LaScRh (space group P4/nmm) / vdW-DF2 (remark: doubtful: it relaxed to a cell whose proportions differ from the given one's by over 8%) / cell volume (Z = 2): 155.1 Å³
PbSi₂CGe₂ (space group Imm2) / MACE-MPA-0 (machine-learned potential) / conventional cell volume (12 atoms): 260.2 Å³
DyIr2AlSi (space group P4/nmm) / PBE / unit cell volume: 173.2 Å³ / number of atoms in the cell: 10 / volume per atom: 17.32 Å³
K2MgH3F (space group Immm) / PET-MAD-S 1.6 (machine-learned potential) / cell volume V (Z = 2): 216.1 Å³ / volume per atom: 15.44 Å³
ZnCd₅Te₃SSe₂ (space group Cm) / PET-OMat-S (machine-learned potential) / unit cell volume: 748.4 Å³ / number of atoms in the cell: 24 / volume per atom: 31.18 Å³
Mo₂TaNb (space group Fm3̄m) / PET-OMat-S (machine-learned potential) / unit cell volume: 270.4 Å³ / number of formula units Z: 4
IrCuS₂ (space group P2₁/m) / LDA / unit-cell volume: 139.7 Å³ / number of formula units Z: 2
LaB3O6 (space group Cccm) / PBE / volume of the unit cell (40 atoms): 441.2 Å³
SnPtCoAu (space group F4̄3m) / PBE / unit cell volume (Z = 4): 267.5 Å³ / volume per atom: 16.72 Å³
Rb4KMg3F12 (space group Im-3m) / r2SCAN / cell volume V (40 atoms): 618.8 Å³
Ru3RhAl4 (space group Cmmm) / r2SCAN / volume of the conventional unit cell (16 atoms): 211.8 Å³
BiIn₂Ag₂ (space group P3m1) / PBEsol / unit cell volume (10 atoms): 242.4 Å³
AlMgAg₂Sc₄ (space group R3̄m) / PET-OMat-S (machine-learned potential) / unit cell volume (hexagonal axes, 24 atoms): 501.3 Å³
RuRb₄H₆ (space group Im3̄m) / r²SCAN+rVV10 / unit cell volume (Z = 2): 521.0 Å³
Sr3SSe2 (space group P-3m1) / r2SCAN / unit cell volume (6 atoms): 178.4 Å³
SnHg₄Ge₃S₄ (space group P3m1) / PBEsol / unit cell volume (12 atoms): 274.4 Å³